formula	space group	system	theory	result
PtMn2O6	P321	-	r2SCAN+U	enthalpy of formation -1.40 eV atom⁻¹
MoNiCu5	Cm	-	PET-OMat-S (machine-learned potential)	G_Hill 47.55 GPa; Young's modulus (Voigt–Reuss–Hill average) 130.3 GPa; Poisson's ratio (Voigt–Reuss–Hill average) 0.370; polycrystalline longitudinal elastic wave velocity v_l 5.031 km s⁻¹; transverse acoustic velocity v_T in polycrystalline form 2.282 km s⁻¹; Debye temperature (elastic) 332.1 K
ZnPdSr2	R3m	-	r2SCAN+rVV10	real dielectric function ε_1(633 nm) -8.6; imaginary dielectric function ε_2(633 nm) 6.4
RuBiAgO4	P-1	-	r2SCAN+rVV10	maximum magnetic moment on an individual atom 1.05 μ_B; J_s 0.00 T; energy gain of the FM state over the most stable alternative spin configuration -16 meV per magnetic atom
Hg11O4I2BrCl	P1	-	r2SCAN+rVV10	enthalpy of formation -0.40 eV atom⁻¹
Zn2Au5Pd	Pbam	-	r2SCAN meta-GGA	mean Bader effective charge Q_B of Pd -0.12 e; mean Bader effective charge Q_B of Au -0.25 e; mean Bader effective charge Q_B of Zn 0.68 e
PdAg4F7	P1	-	r2SCAN meta-GGA	elastic stiffness C24 1.0 GPa; elastic stiffness C25 0.9 GPa; elastic stiffness C26 10.2 GPa; elastic stiffness C34 2.1 GPa; elastic stiffness C35 4.9 GPa; elastic stiffness C36 0.5 GPa
MgBe5S2Te4	P3m1	-1.5% uniaxial strain along [0001]	HSE06 hybrid DFT	lowest Γ-point phonon frequency excluding acoustic modes (imaginary reported as negative) 30.77 1/cm